Simulation summary

When Be4BN (P4/mmm) is calculated with DFT-r2SCAN, the magnetic moment per formula unit is 0.00 μB.

We ran DFT-HSE06 on AgCsSe (I4/mmm) and found that its magnetic moment per formula unit is 0.00 μB.

When Ir3Ta5O (P6_3/mcm) is calculated with DFT-r2SCAN, the magnetic moment per formula unit is 0.00 μB.

We ran DFT-PBEsol on YMn2Ga2C (P4/mmm) (remark: other calculations of this phase find no net moment) and found that its magnetic moment per formula unit is 1.61 μB.

When ZnCaPH (P3m1) is calculated with DFT-r2SCAN, the magnetic moment per formula unit is 0.00 μB.

We ran mBJ on MnMgO2 (P2_1/m) and found that its magnetic moment per formula unit is 0.00 μB.

When D022 Pt3V (I4/mmm) is calculated with DFT-PBE (remark: other calculations of this phase find no net moment), the magnetic moment per formula unit is 0.56 μB.

When Ga3CuO5 (P6_3/mmc) is calculated with DFT-r2SCAN, the magnetic moment per formula unit is 0.00 μB.

We ran r2SCAN+rVV10 on Al2CO (P63mc) and found that its magnetic moment per formula unit is 0.00 μB.

We ran r2SCAN+rVV10 on Cr2Si (Pnma) and found that its magnetic moment per formula unit is 0.04 μB.

When FeMn2 (I4/mmm) is calculated with DFT-r2SCAN, the magnetic moment per formula unit is 0.00 μB.

When Mn2ZrF8·6H2O (C2/c) is calculated with r2SCAN+U+rVV10, the magnetic moment per formula unit is 0.00 μB.

When NbTi2Zr (Fm-3m) is calculated with DFT-PBE, the magnetic moment per formula unit is 0.00 μB.

When half-Heusler PbAuHo is calculated with LDA+U (remark: other calculations of this phase find no net moment), the magnetic moment per formula unit is 3.83 μB.

We ran DFT (LDA) on Pt2PdFe (I4/mmm) (remark: another spin order may be lower) and found that its magnetic moment per formula unit is 3.73 μB.

When double perovskite UNiSr2O6 is calculated with r2SCAN+U, the magnetic moment per formula unit is 0.00 μB.

When Sc3CrN4 (P2/c) is calculated with DFT-r2SCAN (remark: not the ground state), the magnetic moment per formula unit is 2.98 μB.

We ran r2SCAN+rVV10 on CeLaGeCl2 (P3m1) and found that its magnetic moment per formula unit is 0.00 μB.

When CeNaS2 (R-3m) is calculated with AM05, the magnetic moment per formula unit is 1.0 μB.

We ran r2SCAN+rVV10 on θ-Al13Fe4 (remark: in its own antiferromagnetic order) and found that its magnetic moment per formula unit is 0.00 μB.

We ran DFT-r2SCAN on SnMg2BaGe (I4mm) and found that its magnetic moment per formula unit is 0.00 μB.

We ran r2SCANh on OsZn16Si15N32 (P1) and found that its magnetic moment per formula unit is 0.00 μB.

When VTaCu2Ag2Cs2Te8 (P2_1) is calculated with r2SCAN+rVV10, the magnetic moment per formula unit is 0.00 μB.

We ran r2SCAN+rVV10 on VLaKO4 (P2_1/m) (remark: the magnetic order is undecided) and found that its magnetic moment per formula unit is 0.00 μB.